DFT results

GGA-PBE predicts that CsFe2Zn2As3 [P4mm] has a net magnetic moment of 0.00 μB per formula unit.
r²SCAN+rVV10 predicts that MgO2 [Pnnm] has a total spin moment of 0.00 μB/formula unit.
r²SCAN predicts that Cs8Te3 [Pm-3m] has a magnetic moment per formula unit of 0.00 μB.
r²SCAN+U predicts that FeCr2O4 [I41/amd] has a total magnetic moment per formula unit of 2.00 μB.
LAK predicts that Fe3IrSi4 [R3] (remark: other calculations of this phase find no net moment) has a total magnetic moment per formula unit of 3.87 μB.
AM05 gives monoclinic TaNi3 a total spin moment of 0.00 μB/formula unit.
revTPSS gives Sc2Fe3Al [R-3m] a magnetic moment of 3.71 μB/formula unit.
r²SCAN+rVV10 predicts that Ba2CaCl6 [Immm] has a magnetic moment of 0.00 μB per formula unit.
HISS gives NiAuAg2 [R3m] (remark: doubtful; another spin order may be lower) a total spin moment per formula unit of 1.04 μB.
r²SCAN+rVV10 predicts that BeTa4Se8 [F-43m] has a magnetic moment per formula unit of 0.00 μB.
r²SCAN predicts that BaZnSbTe4 [C2/m] has a magnetic moment per formula unit of 0.00 μB.
r²SCAN gives RbSeO2F [Cc] a magnetic moment of 0.00 μB per formula unit.
r²SCAN predicts that IrPd12Pt12Cu7 [P4/mmm] has a net moment per formula unit of 0.00 μB.
r²SCAN gives Sr2ZnO3 [Pnma] a total magnetic moment of 0.00 μB per formula unit.
r²SCAN+rVV10 gives NaAlO2 [I-42d] a net magnetic moment of 0.00 μB/formula unit.
r²SCAN+rVV10 predicts that YFeH4 [Cmcm] has a total magnetic moment of 1.00 μB per formula unit.
r²SCAN gives ZnInGaSe4 [I-4] a magnetic moment of 0.00 μB/formula unit.
r²SCAN predicts that CaInN [P63mc] has a total spin moment per formula unit of 0.00 μB.
HSE gives MnPSe4 [C2/m] a total magnetic moment of 2.77 μB/formula unit.
r²SCAN+U gives LaBi3Ni4O12 [P1] a net moment of 0.00 μB/formula unit.
GGA-PBE predicts that CoCu3 [Pm-3m] (remark: another spin order may be lower) has a net moment per formula unit of 1.21 μB.
r²SCAN+U predicts that Sr2NiNbO6 [C2/m] has a total spin moment of 1.0 μB per formula unit.
r²SCAN gives CoNi2Pd [P3m1] (remark: another spin order may be lower) a total spin moment of 3.80 μB per formula unit.
r²SCAN predicts that SrGa2GeN4 [P3121] has a total magnetic moment per formula unit of 0.00 μB.